First-principles data

* Cs2 In2 O5 (space group C2, no. 5): r2SCAN unit cell volume 378.7 Å³, number of atoms in the cell 18, volume per atom 21.04 Å³